Calculated properties

Sr2Ca2AsBiO (space group I4mm, no. 107), ε_biax = +3% in the (110) plane by HLE17 (remark: doubtful) → hole mass (harmonic mean over directions) 0.363 m_e
TiIrGe (space group Pnma), (001) surface, ending in Ti over Ge by r²SCAN → outer atoms move out from slab middle (Ti) -0.18 Å
cubic perovskite CsCaBr3 (space group Pm-3m, no. 221) by HSE → computed least direct gap 5.97 eV, computed band gap with spin-orbit coupling 5.62 eV
KMgBO3 (space group C2/c) by HSE → computed band gap 6.16 eV